DFT results

GGA-PBEsol gives MgHgZn2S4 in P-4m2, No. 115 (remark: doubtful) an average electronic part of the relative permittivity of 6.313 and an isotropically averaged refractive index n(λ → ∞) of 2.513.
r²SCAN gives NaCuC2 in P4/mmm, No. 123 (+2% biaxial strain in (110), no Poisson relaxation) (remark: doubtful) an average electronic part of the relative permittivity of 4.312 and an isotropically averaged refractive index n(λ → ∞) of 2.077.
GGA-PBEsol gives Cs4OBrI in I4mm, No. 107 (remark: doubtful) an average electronic part of the relative permittivity of 3.022 and an isotropically averaged refractive index n(λ → ∞) of 1.738.
GGA-PBEsol predicts that SrCaSF2 in P4/mmm (2 + 2 superlattice) has an average electronic part of the relative permittivity of 3.878, an isotropically averaged refractive index n(λ → ∞) of 1.969 and an optical anisotropy Δn (ne − no) of -0.166.
GGA-PBEsol gives Sr2TaNO3 in Cmcm, No. 63 (under biaxial strain of -1.2% in the (010) plane) (remark: doubtful) an average electronic part of the relative permittivity of 5.840 and an isotropically averaged refractive index n(λ → ∞) of 2.417.
r²SCAN+D3(BJ)-ATM predicts that SrSnO3 in Cmcm, No. 63 has an average electronic part of the relative permittivity of 3.938 and an isotropically averaged refractive index n(λ → ∞) of 1.984.
r²SCAN+D3(BJ) predicts that Tl3InH4S4 in P1, No. 1 (remark: doubtful) has an average electronic part of the relative permittivity of 5.335 and an isotropically averaged refractive index n(λ → ∞) of 2.310.
AM05 predicts that Cs2Rb2OIBr in I4mm (remark: doubtful) has an average electronic part of the relative permittivity of 2.895 and an isotropically averaged refractive index n(λ → ∞) of 1.701.
GGA-PBEsol gives CsRbNa2S2 in P4mm, No. 99 an average electronic part of the relative permittivity of 3.841, an isotropically averaged refractive index n(λ → ∞) of 1.960 and an optical anisotropy Δn (ne − no) of 0.008.
r²SCAN+D3(BJ) predicts that BiNbO4 in Cmc21, No. 36 (+2.25% axial strain in the [010] direction) has an average electronic part of the relative permittivity of 5.835 and an isotropically averaged refractive index n(λ → ∞) of 2.416.
LDA predicts that CdSrICl3 in R3m, No. 160 has an average electronic part of the relative permittivity of 3.487, an isotropically averaged refractive index n(λ → ∞) of 1.867 and an optical anisotropy Δn (ne − no) of -0.175.
LDA gives Ba2HgO2Cl2 in C2/m, No. 12 an average electronic part of the relative permittivity of 3.658, an isotropically averaged refractive index n(λ → ∞) of 1.913 and a lowest ω_opt(Γ) (< 0 if imaginary) of 77.99 cm^-1.
SOGGA gives Al4Si4As3P in Cm, No. 8 (remark: doubtful) an average electronic part of the relative permittivity of 11.15 and an isotropically averaged refractive index n(λ → ∞) of 3.339.
r²SCAN+D3(BJ) gives Hf3ZrO8 in Pm an average electronic part of the relative permittivity of 5.428 and an isotropically averaged refractive index n(λ → ∞) of 2.330.
r²SCAN+D3(BJ)-ATM predicts that BaSrTi2N4 in I-4 has an average electronic part of the relative permittivity of 6.676, an isotropically averaged refractive index n(λ → ∞) of 2.584 and an optical anisotropy Δn (ne − no) of -0.123.
SOGGA predicts that SrCd2F6 in P-31m has an average electronic part of the relative permittivity of 2.351, an isotropically averaged refractive index n(λ → ∞) of 1.533 and an optical anisotropy Δn (ne − no) of -0.055.